Computed values

1. Be1 N2 Sn2 (Pm, No. 6): r²SCAN+rVV10 unit-cell volume (80 atoms) 1133 Å³
2. Al1 Sc2 (P6_3/mmc, No. 194): PBE+D3 unit-cell volume (6 atoms) 122.7 Å³, volume per atom 20.45 Å³
3. Bi1 Sb1 Sc2 Ti2 (I4mm, No. 107): MACE-MPA-0 (machine-learned potential) unit-cell volume 258.0 Å³, number of atoms in the cell 12, volume per atom 21.50 Å³
4. Cs1 Hg5 Pd3 (P6/mmm, No. 191): r2SCAN unit-cell volume (9 atoms) 215.1 Å³